Computed values

Within optB88-vdW, AgPdZnSi2 in C2 (remark: doubtful: it includes the strain energy of another functional's geometry) is found to have an E_mix (ref. Pd2ZnSi2 and Ag2ZnSi2, both C2/m) of 5.553 meV/atom.